DFT results

Compound  Symmetry  System  Functional  Remark  Result
Rb3Sc2Cl9  R-3c  -  r2SCAN+rVV10 shifted to the HSE06 gap  -  onset of direct absorption at 1 per μm 5.52 eV; theoretical onset above band gap 0.21 eV; onset of direct absorption at 10 per μm 5.57 eV; direct absorption at 589 nm 0.00 per μm; efficiency of an ideal solar cell 0.5 μm thick by direct absorption 0.0 %
glassy Si0.6Sr0.24Ca0.16O1.6  -  -  r2SCAN with HSE06's shift  a learned potential made the glass  theoretical Tauc gap 6.20 eV; refractive index at 633 nm 1.609
Ge8Mn11  Pnma  -  r²SCAN  -  energy of formation -0.15 eV/atom
Ti3Ta2NbV3Ru3  Cmm2  -  r²SCAN  -  density 9.626 g/cm³; mean distance to the nearest neighbour 2.690 Å; lattice constant a 4.373 Å; lattice constant b 13.12 Å; lattice constant c 6.342 Å; mean distance from the V site to its 8 nearest neighbours 2.705 Å
Co8Zn  I4/mmm  -  r²SCAN  -  width of hyperbolic range 0.00 eV; mean interband ε2 from 800 to 2500 nm 40
AuBa2Pt  Amm2  pressurized to 6 GPa  HSE12s  -  volume 28.3 Å³/atom
PSe2SnY4  P2/m  -  r2SCAN+rVV10  -  plasma frequency 3.60 eV; rms Fermi velocity 6.97 ×10⁵ m/s; resistivity times mean free path 26.6 ×10⁻¹⁶ Ω m²; lowest plasma frequency 3.52 eV; highest plasma frequency 3.69 eV; resistivity times mean free path along best axis 25.5 ×10⁻¹⁶ Ω m²
Cm2Tc2O7  Fd-3m  -  r2SCAN shifted to the HSE06 gap  -  onset of direct absorption at 10 per μm 3.22 eV; direct absorption at 589 nm 0.00 per μm; efficiency of an ideal solar cell 0.5 μm thick by direct absorption 4.4 %
MoNbW  C2/m  -  r²SCAN  -  width of hyperbolic range 0.00 eV; mean interband ε2 from 800 to 2500 nm 35
Al5CuSe8  C2  -  r²SCAN  -  bulk over shear modulus 1.67; longitudinal sound speed 4.45 km/s; transverse sound speed 2.57 km/s; mean sound speed 2.85 km/s; Debye temperature 295 K; minimum lattice thermal conductivity 0.64 W/(m K)
BeBi2Cs4  R-3m  -  r2SCAN+rVV10  -  nearest neighbours (Be–Bi) 2.34 Å; nearest neighbours (Cs–Be) 3.83 Å; nearest neighbours (Cs–Bi) 3.84 Å
CdZnGeSe4  I-4  -  r²SCAN  -  theoretical smallest direct gap 1.331 eV